Calculated properties

| Formula | Space group | experimental value | Method | Remark | Result |
|---|---|---|---|---|---|
| Ni3C | R-3c | Ni3C (trigonal, R-3c): density 7.957 g/cm³ | r2SCAN meta-GGA | - | density 8.15 g/cm³; energy above competing phases 76 meV/atom; cohesive energy 5.32 eV/atom; states at Fermi level 0.67 per eV per atom |
| Mn2Co11Pt7 | P-1 | - | r2SCAN meta-GGA | - | density 13.66 g/cm³; energy above competing phases 74 meV/atom; cohesive energy 5.09 eV/atom; states at Fermi level 0.63 per eV per atom |
| La2Ni2Si | Immm | - | r2SCAN meta-GGA | - | density 7.03 g/cm³; energy above competing phases 48 meV/atom; cohesive energy 4.90 eV/atom; states at Fermi level 0.61 per eV per atom |
| CoRhTiSe4 | Cm | - | r2SCAN meta-GGA | elastically unstable | density 6.67 g/cm³ |
| Bi2CuInO6 | P2/c | - | r2SCAN+rVV10 | - | density 8.39 g/cm³; energy above competing phases 77 meV/atom; cohesive energy 4.16 eV/atom |
| amorphous Si70Al30 oxynitride with 17% N | - | - | a learned potential | - | density 2.523 g/cm³; number density 75.480 atoms/nm³; mean coordination of the cations 4.061 |
| PtAl7F24 | P-1 | - | r2SCAN meta-GGA | - | density 3.70 g/cm³; energy above competing phases 56 meV/atom; cohesive energy 5.12 eV/atom |
| Pb5C2Ge2Sn | R3m | - | r2SCAN meta-GGA | - | density 8.550 g/cm³; mean distance to the nearest neighbour 2.558 Å; lattice constant a 3.614 Å; lattice constant c 68.20 Å; mean distance from the Pb site to its first shell of neighbours 2.564 Å |
| a-(Ta2O5)0.587(ZrO2)0.413 | - | - | r2SCAN+rVV10 | a learned potential made the glass | density 7.27 g/cm³ |
| BaSbAuTe3 | P21/m | - | DFT (PBEsol) | - | density 7.236 g/cm³; mean distance to the nearest neighbour 2.995 Å; lattice constant a 9.075 Å; lattice constant b 4.449 Å; β of the conventional cell 102.3 °; mean distance from the Sb site to its 6 nearest neighbours 3.051 Å |
| CuHf2O5 | P1 | - | r2SCAN meta-GGA | - | density 9.35 g/cm³; energy above competing phases 60 meV/atom; cohesive energy 6.84 eV/atom |
| Mg2La3ScZr2O2 | Fmmm | - | r2SCAN meta-GGA | - | density 5.397 g/cm³; mean distance to the nearest neighbour 2.551 Å; lattice constant a 8.841 Å; lattice constant b 9.784 Å; lattice constant c 10.31 Å; mean distance from Sc to its 2 nearest neighbours 2.199 Å |
| B7AsP6 | P3m1 | - | r2SCAN meta-GGA | - | density 3.34 g/cm³; energy above competing phases 29 meV/atom; cohesive energy 5.16 eV/atom |
| amorphous Al21.1Hf16.4Sc4.6O30.7N27.2 | - | - | r2SCAN+rVV10 | a learned potential made the glass | density 6.33 g/cm³ |
| KNaCs2Se2 | P4mm | - | HSE06 hybrid DFT | - | density 3.261 g/cm³; mean distance to the nearest neighbour 3.111 Å; lattice constant a 5.335 Å; lattice constant c 8.691 Å; mean distance from the Cs site to its 4 nearest neighbours 3.515 Å |
| Co4Ni4Cu | I4/mmm | - | r2SCAN meta-GGA | - | density 9.17 g/cm³; energy above competing phases 68 meV/atom; cohesive energy 4.55 eV/atom; states at Fermi level 0.87 per eV per atom |
| CuZn2AlTe4 | I-42m | - | r2SCAN+rVV10 | - | density 5.50 g/cm³; energy above competing phases -1 meV/atom; cohesive energy 3.11 eV/atom |
| Cs2Te2 | Pbam | - | r2SCAN meta-GGA | - | density 4.71 g/cm³; energy above competing phases -33 meV/atom; cohesive energy 2.56 eV/atom |
| Na3Cu2FeO6 | C2/m | - | r2SCAN+U | - | density 4.46 g/cm³; energy above competing phases 55 meV/atom |
| ScCr(BO3)2 | R-3 | - | r2SCAN+U | - | density 3.81 g/cm³; energy above competing phases 2 meV/atom |
| amorphous zirconium tantalum lanthanum oxide (Zr0.63Ta0.2La0.17O2.015) | - | - | r2SCAN+rVV10 | a learned potential made the glass | density 6.183 g/cm³; Young's modulus 118.629 GPa; mean coordination of the cations 6.541; mean bond length 2.183 Å; formation energy -3.566 eV/atom |
| CuV2O6 | P-1 | - | r2SCAN+U | - | density 3.92 g/cm³ |
| VSn2TaTe7Se | Pm | - | r2SCAN+D3(BJ) | - | density 6.858 g/cm³; mean distance to the nearest neighbour 2.718 Å; lattice constant a 7.261 Å; lattice constant b 3.766 Å; lattice constant c 12.77 Å; β of the conventional cell 92.09 ° |
| Ag2MgO2 | P-3m1 | - | r2SCAN meta-GGA | - | density 7.47 g/cm³; energy above competing phases 71 meV/atom; cohesive energy 3.83 eV/atom; states at Fermi level 0.26 per eV per atom |